DFT results

Y5Ge4 in Cmce, at 600 K; DFT (r2SCAN); median free path (heat carriers) 6.6 nm; median speed (heat carriers) 2.6 km/s; median lifetime (heat carriers) 2.7 ps
AlSiP in P3m1, trigonal, at a temperature of 300 K; DFT (r2SCAN); median free path (heat carriers) 230 nm; median speed (heat carriers) 4.4 km/s; median lifetime (heat carriers) 52 ps
octalithium stannate (Li₈SnO₆) in R3̄, rhombohedral, at a temperature of 300 K; DFT (r2SCAN); median free path (heat carriers) 29 nm; median speed (heat carriers) 4.5 km/s; median lifetime (heat carriers) 5.6 ps
MgAuF₅ in P1̄, triclinic, at a temperature of 300 K; DFT (r2SCAN); median free path (heat carriers) 12 nm; median speed (heat carriers) 2.3 km/s; median lifetime (heat carriers) 5.8 ps
FeIn(AsO4)2 in I-4m2, at 300 K; r2SCAN+U; median free path (heat carriers) 9.8 nm; median speed (heat carriers) 2.8 km/s; median lifetime (heat carriers) 2.7 ps
Zn2GaTaN4 in Pmn21, at 600 K; DFT (r2SCAN); median free path (heat carriers) 110 nm; median speed (heat carriers) 2.9 km/s; median lifetime (heat carriers) 31 ps
calcium bismuthide (Ca₃Bi₂) in P3̄m1, trigonal, at a temperature of 600 K; r2SCAN+rVV10; median free path (heat carriers) 15 nm; median speed (heat carriers) 2.0 km/s; median lifetime (heat carriers) 6.1 ps
Ba₂Cu₃O₅ in Cmmm, orthorhombic, at a temperature of 300 K; DFT (r2SCAN); median free path (heat carriers) 24 nm; median speed (heat carriers) 2.8 km/s; median lifetime (heat carriers) 8.0 ps
Cs₂NaMnF₆ in C2/m, monoclinic, at a temperature of 300 K; r2SCAN+U; median free path (heat carriers) 13 nm; median speed (heat carriers) 1.9 km/s; median lifetime (heat carriers) 6.7 ps
CrZr₃S₈ in R3̄m, rhombohedral, at a temperature of 600 K; r2SCAN+rVV10; median free path (heat carriers) 30 nm; median speed (heat carriers) 3.0 km/s; median lifetime (heat carriers) 8.6 ps
YMn2O5 in Pbam, at 600 K; r2SCAN+U; median free path (heat carriers) 26 nm; median speed (heat carriers) 3.8 km/s; median lifetime (heat carriers) 5.5 ps
In2IrO6 in Pnnm, at 600 K; DFT (r2SCAN); median free path (heat carriers) 20 nm; median speed (heat carriers) 2.3 km/s; median lifetime (heat carriers) 7.6 ps